Calculated properties

Crystal, Space group, Theory, Result
Ba6Rh5O15, "R32, rhombohedral", r2SCAN shifted to the HSE06 gap, refractive index at long wavelengths 2.66; electronic permittivity 7.08; birefringence at long wavelengths 1.186; birefringence at 589 nm 0.094; onset of direct absorption at 1 per μm 1.64 eV; calculated onset above band gap 0.09 eV
Tl2ZnGeTe4, "I-42m, tetragonal", r2SCAN+rVV10 shifted to the HSE06 gap, refractive index at long wavelengths 3.52; electronic permittivity 12.4; refractive index at 589 nm 4.31; birefringence at long wavelengths 0.178; birefringence at 589 nm 1.014; onset of direct absorption at 1 per μm 1.17 eV
RbTb2Ag3Te5, "Cmcm, orthorhombic", r2SCAN+rVV10 shifted to the HSE06 gap, refractive index at long wavelengths 2.91; electronic permittivity 8.47; refractive index at 589 nm 3.60; birefringence at long wavelengths 0.182; birefringence at 589 nm 0.284; onset of direct absorption at 1 per μm 2.05 eV
PuI4, "P-1, triclinic", r2SCAN+rVV10 shifted to the HSE06 gap, refractive index at long wavelengths 3.29; electronic permittivity 10.8; refractive index at 589 nm 2.01; birefringence at long wavelengths 0.583; birefringence at 589 nm 0.284; onset of direct absorption at 1 per μm 0.49 eV
Sr2Y2Cu2O7, "Ima2, orthorhombic", r2SCAN shifted to the HSE06 gap, refractive index at long wavelengths 2.11; electronic permittivity 4.46; refractive index at 589 nm 2.23; birefringence at long wavelengths 0.288; birefringence at 589 nm 0.402; Abbe number 11
PSe, "P21/c, monoclinic", r2SCAN+rVV10 shifted to the HSE06 gap, refractive index at long wavelengths 2.61; electronic permittivity 6.79; refractive index at 589 nm 2.81; birefringence at long wavelengths 0.286; birefringence at 589 nm 0.376; Abbe number 9.1
Bi4O5F2, P-1, r2SCAN shifted to the HSE06 gap with spin–orbit coupling, refractive index at long wavelengths 2.20; electronic permittivity 4.84; refractive index at 589 nm 2.31; birefringence at long wavelengths 0.204; birefringence at 589 nm 0.234; Abbe number 13
LiSr2PaS5, "Cmc21, orthorhombic", r2SCAN+rVV10 shifted to the HSE06 gap, refractive index at long wavelengths 2.36; electronic permittivity 5.57; refractive index at 589 nm 2.54; birefringence at long wavelengths 0.197; birefringence at 589 nm 0.251; onset of direct absorption at 1 per μm 2.48 eV
Ba2LaGaTe5, "Cmc21, orthorhombic", r2SCAN+rVV10 shifted to the HSE06 gap, refractive index at long wavelengths 2.74; electronic permittivity 7.53; refractive index at 589 nm 2.96; birefringence at long wavelengths 0.112; birefringence at 589 nm 0.173; onset of direct absorption at 1 per μm 1.18 eV
C15H17FN2O5, "P21, monoclinic", r2SCAN+rVV10 shifted to the HSE06 gap, refractive index at long wavelengths 1.64; electronic permittivity 2.68; refractive index at 589 nm 1.66; birefringence at long wavelengths 0.103; birefringence at 589 nm 0.111; Abbe number 38
Ba2NiNpS5, Cmc21, r2SCAN+rVV10 shifted to the HSE06 gap, refractive index at long wavelengths 2.41; electronic permittivity 5.80; refractive index at 589 nm 2.69; birefringence at long wavelengths 0.206; birefringence at 589 nm 0.451; onset of direct absorption at 1 per μm 2.06 eV
Ni2CoV2O8, Cmce, r2SCAN+U shifted to the HSE06 gap, refractive index at long wavelengths 2.26; electronic permittivity 5.11; refractive index at 589 nm 2.36; birefringence at long wavelengths 0.047; birefringence at 589 nm 0.048; Abbe number 15
Cu2MnBr4, "I-42m, tetragonal", r2SCAN+U+rVV10 shifted to the HSE06 gap, refractive index at long wavelengths 1.99; electronic permittivity 3.96; refractive index at 589 nm 2.06; birefringence at long wavelengths 0.002; birefringence at 589 nm 0.000; Abbe number 18
CsAlVO(PO4)2·H2O, P21/c, r2SCAN+U shifted to the HSE06 gap, refractive index at long wavelengths 1.61; electronic permittivity 2.60; refractive index at 589 nm 1.63; birefringence at long wavelengths 0.052; birefringence at 589 nm 0.055; Abbe number 61
Li3SmTb2S6, C2/m, r2SCAN shifted to the HSE06 gap, refractive index at long wavelengths 2.34; electronic permittivity 5.46; refractive index at 589 nm 2.46; birefringence at long wavelengths 0.099; birefringence at 589 nm 0.120; Abbe number 14
PrTbNBr3, "C2/m, monoclinic", r2SCAN+rVV10 shifted to the HSE06 gap, refractive index at long wavelengths 2.08; electronic permittivity 4.33; refractive index at 589 nm 2.15; birefringence at long wavelengths 0.062; birefringence at 589 nm 0.075; Abbe number 21